DFT results

crystal  symmetry  method  ratio of the lowest phonon gap's upper edge to its lower (1 if there is no gap) by a learned potential  zero-point energy by a learned potential [meV per atom]  vibrational entropy at 298 K by a learned potential [J/(mol K)]
SrBe3O4  P-62c, #190  a learned potential, harmonic, on a structure that the potential relaxed and DFT didn't  1  99.5  104.8